[r2SCAN] orthorhombic Sc₅As₄S (Immm, #71): plasma frequency = 3.5 eV, square root of the mean-square Fermi velocity = 0.68 ×10⁶ m/s, N_↑(E_F) + N_↓(E_F) = 0.20 per eV per atom, electron-phonon coupling parameter λ_ep = 0.16, λ_tr = 0.20, phonon energy ħω where cumulative λ_tr(ω) reaches λ_tr/2 = 28 meV
[r2SCAN] trigonal Pd₂Ga₃ (P3̄m1, #164): plasma frequency = 5.5 eV, square root of the mean-square Fermi velocity = 0.81 ×10⁶ m/s, N_↑(E_F) + N_↓(E_F) = 0.29 per eV per atom, electron-phonon coupling parameter λ_ep = 0.44, λ_tr = 0.45, phonon energy ħω where cumulative λ_tr(ω) reaches λ_tr/2 = 12 meV
[PBEsol+SOC] hexagonal ScZrSnC (P6₃mc, #186): plasma frequency = 3.6 eV, square root of the mean-square Fermi velocity = 0.59 ×10⁶ m/s, N_↑(E_F) + N_↓(E_F) = 0.25 per eV per atom, electron-phonon coupling parameter λ_ep = 0.18, λ_tr = 0.19, phonon energy ħω where cumulative λ_tr(ω) reaches λ_tr/2 = 26 meV
[PBEsol+SOC] C15 NaAu₂: plasma frequency = 5.4 eV, square root of the mean-square Fermi velocity = 0.93 ×10⁶ m/s, N_↑(E_F) + N_↓(E_F) = 0.25 per eV per atom, electron-phonon coupling parameter λ_ep = 0.23, λ_tr = 0.23, phonon energy ħω where cumulative λ_tr(ω) reaches λ_tr/2 = 7.8 meV